Computed values

| Crystal | Theory | Remark | Conduction band offset of Ge with respect to BeTe [eV] |
|---|---|---|---|
| cubic Ge(110)/cubic BeTe(110) interface | r2SCAN+rVV10 | this method missed its lab check | -0.75 |